DFT results

When CuGa5O8 in F-43m (at 300 K) is calculated with r²SCAN, the cutoff frequency for 50% of the phonon heat transport in 100 nm grains is 103 cm⁻¹ and the cutoff frequency for 90% of the phonon heat transport in 100 nm grains is 355 cm⁻¹.
When LaYS$_{2}$ in P4/mmm is calculated with r²SCAN, the abs. cross section per particle volume (small sphere in water, 400–700 nm) is 56 μm²/μm³ and the abs. cross section per particle volume (small sphere in water, 700–1350 nm) is 6.1 μm²/μm³.
When Mo$_{2}$Si in P$\bar{3}$1m is calculated with HSE06, the volume per atom is 17.3 Å³ per atom.
We ran r²SCAN on Ag$_{2}$Zn$_{3}$F$_{8}$ in C2/m and found that its elastic stiffness constant C$_{46}$ is -4.2 GPa.
When TaFeRuGe in F$\bar{4}$3m is calculated with r²SCAN, the largest sphere-integrated spin magnetic moment is 1.98 μ_B.
When GaAl$_{3}$As$_{2}$P$_{2}$ in Pm is calculated with PBEsol, the theoretical bandgap energy is 1.31 eV.
We ran r²SCAN on Fe$_{2}$Ni$_{2}$Ir in C2 and found that its calculated density is 11.64 g/cm^3, its E$_{hull}$ (compound itself excluded from the hull) is 37 meV/atom, its atomization energy per atom is 5.27 eV atom⁻¹ and its total density of states (TDOS) at E$_{F}$ is 0.50 per eV per atom.
When KNaTe in P4/nmm is calculated with HSE06, the heat of formation is -1.12 eV atom⁻¹.
We ran r²SCAN with HSE06 band edges on a Ge$_\text{As}$ center in Ca$_{5}$Ga$_{2}$As$_{6}$ in Pbam (site 4h at 0.02 0.41 0.5) (remark: further charges may be stable) and found that its (0/1-) acceptor level above the valence band is 0.47 eV and its (0/1-) acceptor level below the conduction band is 0.24 eV.
We ran r²SCAN on PdAu$_{2}$ in C2/m and found that its main component V$_{zz}$ of the EFG tensor at Pd is 0.40 ×10²¹ V/m², its Pd NQCC (absolute value) is 6.41 MHz and its highest zero-field quadrupole resonance frequency of the Pd nuclei is 1.90 MHz.
When holes in BaPt in P6$_{3}$/mmc is calculated with r²SCAN + SOC (remark: The undoped crystal's own electrons and holes change the coefficient by 10 μV/K or more up to 10²¹ per cm³ at 300 K, up to 10²¹ at 600 K and up to 10²¹ at 900 K, and the second set's often at heavier doping and lower temperature too. Those values, of which some even have their sign reversed, hang on the overlap, and on giving electrons and holes the same relaxation time. HSE06 gives these bands no gap), the thermoelectric power at 300 K and a carrier density of 1e+18 cm⁻³ is -10 μV/K, the thermoelectric power at 300 K and a carrier density of 1e+19 cm⁻³ is -10 μV/K, the thermoelectric power at 300 K and a carrier density of 1e+20 cm⁻³ is -8 μV/K and the thermoelectric power at 300 K and a carrier density of 1e+21 cm⁻³ is 16 μV/K.
We ran r²SCAN on BaSrCaMoO6 in F-43m and found that its average electronic permittivity ε$_{el}$ is 4.37.